Within r²SCAN, Au3 Ca4 Sb1 [I4/mmm, no. 139] is found to have a unit cell volume of 396.5 Å³ and a number of formula units Z of 2.

Mo1 Ta4 V1 [I4/mmm, no. 139] was studied in HISS, where its unit cell volume (Z = 4) equals 403.1 Å³.

Within GGA-PBEsol, Li1 Na3 S4 [P-6m2, no. 187] is found to have a cell volume V of 163.8 Å³ and a number of formula units Z of 1.

Within GGA-PBEsol, In5GaAs6 [Cm] is found to have a volume of the unit cell of 667.2 Å³, a number of atoms in the cell of 24 and a volume per atom of 27.80 Å³.

Within GGA-PBEsol, Ir2 Pb5 [C2/c, no. 15] is found to have a unit cell volume of 673.2 Å³, a number of atoms in the cell of 28 and a volume per atom of 24.04 Å³.

Within r2SCAN+rVV10, Li2Ba7Sn2P12O40 [P-1] is found to have a volume of the unit cell of 891.6 Å³, a number of atoms in the cell of 63 and a volume per atom of 14.15 Å³.

Within SevenNet-0+D3(BJ) (machine-learned potential), InGaS2Se [Cm] is found to have a unit-cell volume of 238.9 Å³, a number of formula units Z of 2 and a volume per atom of 23.89 Å³.

half-Heusler MnPdSb was studied in GGA-PBE, where its unit-cell volume equals 240.8 Å³, its number of formula units Z equals 4 and its volume per atom equals 20.07 Å³.

Within DFT-LDA, CdI2-type MgI2 is found to have a volume of the conventional unit cell of 96.21 Å³ and a number of formula units Z of 1.

theta-Al2O3 [C2/m] was studied in GGA-PBE, where its unit cell volume equals 193.1 Å³, its number of formula units Z equals 4 and its volume per atom equals 9.656 Å³.

CSi7 [Pmm2] was studied in GFN1-xTB (tight binding), where its volume of the conventional unit cell (Z = 1) equals 150.5 Å³.

Within GGA-PBE, Cd1 Cr1 O2 [P21/m, no. 11] is found to have a unit-cell volume (Z = 2) of 120.5 Å³ and a volume per atom of 15.06 Å³.

Within r²SCAN, Cd1 Cu2 Yb5 [I4/mcm, no. 140] is found to have a conventional cell volume of 827.2 Å³, a number of atoms in the cell of 32 and a volume per atom of 25.85 Å³.

K1 Na1 Nb2 O6 [R3, no. 146] was studied in GGA-PBEsol, where its volume of the conventional unit cell (hexagonal axes) equals 377.7 Å³ and its number of atoms in the cell equals 30.

Zn3Ge5Re4O6N10 [R3m] was studied in r²SCAN, where its unit cell volume (hexagonal axes, Z = 3) equals 878.6 Å³.

Within r²SCAN, O9 Sr4 Ta2 [Pbcn, no. 60] is found to have a unit cell volume of 919.2 Å³, a number of formula units Z of 4 and a volume per atom of 15.32 Å³.

Within r2SCAN+rVV10, InGaTe2 [R3m] is found to have a unit-cell volume (hexagonal axes) of 396.2 Å³ and a number of formula units Z of 3.

Ag1 O4 P1 Zn1 [I-4, no. 82] was studied in r²SCAN, where its unit-cell volume (14 atoms) equals 198.5 Å³.

Within r²SCAN, Al4 Ru1 [Cm, no. 8] is found to have a unit cell volume (Z = 6) of 446.7 Å³ and a volume per atom of 14.89 Å³.

As2 Au1 Ga3 Se2 [P-4m2, no. 115] was studied in TM, where its unit cell volume equals 187.4 Å³, its number of formula units Z equals 1 and its volume per atom equals 23.42 Å³.

Within GGA-PBEsol, C5 Nb1 Ta2 W3 [P1, no. 1] is found to have a cell volume (11 atoms) of 125.5 Å³.

Mg1 N6 W3 [P63/mmc, no. 194] was studied in r²SCAN, where its unit cell volume (20 atoms) equals 191.6 Å³.

Within HSE, Al3 As4 In1 [Amm2, no. 38] is found to have a unit cell volume of 387.4 Å³ and a number of formula units Z of 2.

Within r²SCAN, Cs2 F2 H4 K3 Na1 [C2, no. 5] is found to have a unit cell volume of 561.1 Å³ and a number of atoms in the cell of 24.